## SnC2O4 [C2/c]
r2SCAN+rVV10 results
vib. free energy (50 K): 108 meV atom⁻¹
vib. free energy (100 K): 105 meV atom⁻¹
vib. free energy (200 K): 94 meV atom⁻¹
vib. free energy (298 K): 77 meV atom⁻¹
vib. free energy (600 K): -5 meV atom⁻¹
vib. free energy (1000 K): -161 meV atom⁻¹

## Ag5MgSbO6 [P-31c, No. 163]
DFT (r2SCAN) results
vib. free energy (50 K): 51 meV atom⁻¹
vib. free energy (100 K): 48 meV atom⁻¹
vib. free energy (200 K): 33 meV atom⁻¹
vib. free energy (298 K): 10 meV atom⁻¹
vib. free energy (600 K): -101 meV atom⁻¹
vib. free energy (1000 K): -305 meV atom⁻¹

## antiperovskite Nd3InN [Pm-3m, No. 221]
DFT (r2SCAN) results
vib. free energy (50 K): 27 meV atom⁻¹
vib. free energy (100 K): 21 meV atom⁻¹
vib. free energy (200 K): -3 meV atom⁻¹
vib. free energy (298 K): -38 meV atom⁻¹
vib. free energy (600 K): -189 meV atom⁻¹
vib. free energy (1000 K): -449 meV atom⁻¹

## USi3 [Pm-3m, No. 221]
DFT (r2SCAN) results
vib. free energy (50 K): 41 meV atom⁻¹
vib. free energy (100 K): 38 meV atom⁻¹
vib. free energy (200 K): 24 meV atom⁻¹
vib. free energy (298 K): 0.0 meV atom⁻¹
vib. free energy (600 K): -114 meV atom⁻¹
vib. free energy (1000 K): -324 meV atom⁻¹

## Sr6N2Te3 [I4/mmm, No. 139]
r2SCAN+rVV10 results
vib. free energy (50 K): 27 meV atom⁻¹
vib. free energy (100 K): 21 meV atom⁻¹
vib. free energy (200 K): -3 meV atom⁻¹
vib. free energy (298 K): -39 meV atom⁻¹
vib. free energy (600 K): -191 meV atom⁻¹
vib. free energy (1000 K): -451 meV atom⁻¹

## ZnV2O6 [P-1, No. 2]
DFT (r2SCAN) results
vib. free energy (50 K): 74 meV atom⁻¹
vib. free energy (100 K): 73 meV atom⁻¹
vib. free energy (200 K): 65 meV atom⁻¹
vib. free energy (298 K): 50 meV atom⁻¹
vib. free energy (600 K): -31 meV atom⁻¹
vib. free energy (1000 K): -193 meV atom⁻¹

## CaCu5-type NdPt5
DFT (r2SCAN) results
vib. free energy (50 K): 20 meV atom⁻¹
vib. free energy (100 K): 13 meV atom⁻¹
vib. free energy (200 K): -16 meV atom⁻¹
vib. free energy (298 K): -55 meV atom⁻¹
vib. free energy (600 K): -222 meV atom⁻¹
vib. free energy (1000 K): -502 meV atom⁻¹

## Pb2Bi2Se5 [P-3m1]
r2SCAN+rVV10 results
vib. free energy (50 K): 16 meV atom⁻¹
vib. free energy (100 K): 8 meV atom⁻¹
vib. free energy (200 K): -24 meV atom⁻¹
vib. free energy (298 K): -68 meV atom⁻¹
vib. free energy (600 K): -246 meV atom⁻¹
vib. free energy (1000 K): -542 meV atom⁻¹